First-principles data

| compound | space group | system | functional | remark | result |
|---|---|---|---|---|---|
| rubidium tetrachlorogallate | Pnma, orthorhombic | holes | HSE06 + spin-orbit coupling | The holes are so heavy that they may hop rather than move in bands, which the calculation assumes | Seebeck coefficient at 300 K (doping 1e+18 per cm³) 729 μV/K; Seebeck coefficient at 300 K (doping 1e+19 per cm³) 530 μV/K; Seebeck coefficient at 300 K (doping 1e+20 per cm³) 333 μV/K; Seebeck coefficient at 300 K (doping 1e+21 per cm³) 142 μV/K |
| SrSc2O4 | Pnma | Cl on O's site, site 4c at 0.29 0.25 0.84 | r2SCAN with HSE06 band edges | further charges may be stable | transition level above valence band (+1/0) 4.62 eV; transition level below conduction band (+1/0) 0.54 eV |
| W2IrNi | Pmm2, orthorhombic | +1.5% uniaxial strain along [100] | r2SCAN meta-GGA | - | lattice constant a 2.768 Å; lattice constant b 4.335 Å; lattice constant c 4.731 Å; density 18.09 g/cm³; mean distance to the nearest neighbour 2.671 Å; shortest distance from W to its first shell of neighbours 2.660 Å |
| CoNi5Ga3GeAs2 | Pmn21, orthorhombic | - | r2SCAN meta-GGA | - | formation energy -0.3 eV/atom |
| CaRhRuO6 | P-31c | - | r2SCAN meta-GGA | - | bulk modulus 108 GPa |
| monoclinic germanium phosphide | C2/m, monoclinic | - | r2SCAN+rVV10 | - | electron mass (at 21° from the normal to the ab plane) 0.29 m_e; electron mass (along b) 0.38 m_e; electron mass (at 21° from a) 0.99 m_e |
| MgTe2O5 | Pbcn, orthorhombic | O self-interstitial (O_i) | r2SCAN with HSE06 band edges | further charges may be stable | transition level above valence band (0/-1) 1.21 eV; transition level below conduction band (0/-1) 2.16 eV; transition level above valence band (-1/-2) 1.41 eV; transition level below conduction band (-1/-2) 1.95 eV |
| La2Cu2O5 | Cc, monoclinic | - | r2SCAN+U | - | mean Bader basin volume (La) 18.1 Å³; mean Bader basin volume (Cu) 10.0 Å³; mean Bader basin volume (O) 12.7 Å³ |
| CdCuSb | F-43m | - | HSE12+SOC | - | volume 21 Å³/atom |
| Rh2Zn11 | I-43m, cubic | - | r2SCAN meta-GGA | - | resistivity at 300 K 24 μΩ cm |
| Bi6CoO12 | P-1 | - | r2SCAN meta-GGA | - | formation energy -1.1 eV/atom |
| ordered Mg0.5Cd0.5O | I-42d, tetragonal | - | r2SCAN meta-GGA | - | electron Frohlich coupling 1.01; electron polaron binding 65 meV; electron polaron mass 0.34 m_e; hole Frohlich coupling 3.33; hole polaron binding 227 meV; mean longitudinal polar phonon 64 meV |